{"formula": "NbCu2", "sg": "P6/mmm", "xc": "r2SCAN", "highest phonon energy [meV]": 37}
{"formula": "LiCu2P2", "sg": "I4/mmm", "xc": "r2SCAN", "highest phonon energy [meV]": 65}
{"formula": "LaIrP", "sg": "I41md", "xc": "r2SCAN", "highest phonon energy [meV]": 41}
{"formula": "AuInNd", "sg": "P-62m", "xc": "r2SCAN", "highest phonon energy [meV]": 20}
{"formula": "ferroelectric lithium tantalate", "case": "free carriers (electrons)", "xc": "PBEsol on HSE06 bands with spin–orbit coupling", "highest phonon energy [meV]": 111}
{"formula": "Ga₁₂PtY₄", "sg": "Im-3m", "xc": "PBEsol with spin–orbit coupling", "highest phonon energy [meV]": 28}
{"formula": "Al₂Ba₃Sn₂", "sg": "Immm", "xc": "PBEsol with spin–orbit coupling", "highest phonon energy [meV]": 46}
{"formula": "Sr2PdPt2", "sg": "Immm", "xc": "r2SCAN", "highest phonon energy [meV]": 24}
{"formula": "CuIn₂", "sg": "Fm-3m", "xc": "r2SCAN", "highest phonon energy [meV]": 22}
{"formula": "BPd₂", "sg": "Pnnm", "xc": "r2SCAN", "highest phonon energy [meV]": 82}
{"formula": "alpha-gallium oxide", "case": "free holes", "xc": "PBEsol on HSE06 bands", "remark": "The power factor isn't converged with the carriers' mesh of wavevectors", "highest phonon energy [meV]": 88}